{"compound": "Sc2NiAlO6", "space_group": "R3", "method": "GGA-PBEsol", "conventional cell volume (hexagonal axes, Z = 3) [Å³]": 297.7}
{"compound": "nickel platinum oxide NiPtO₂", "space_group": "R-3m, #166", "method": "r2SCAN+U", "conventional cell volume (hexagonal axes, 12 atoms) [Å³]": 130.0, "volume per atom [Å³]": 10.83}